r2SCAN gives Ti4Mo3Ga (space group Pmmm) a Ti 3d partial density of states at the Fermi level per eV per Ti atom of 0.79, a Mo 4d partial density of states at the Fermi level per eV per Mo atom of 1.01, a Ga 4s partial density of states at the Fermi level per eV per Ga atom of 0.032 and a Ga 4p partial density of states at the Fermi level per eV per Ga atom of 0.28.

r2SCAN gives ZrIr2 (space group I41/amd) a Zr 4d partial density of states at the Fermi level per eV per Zr atom of 0.35 and an Ir 5d partial density of states at the Fermi level per eV per Ir atom of 0.47.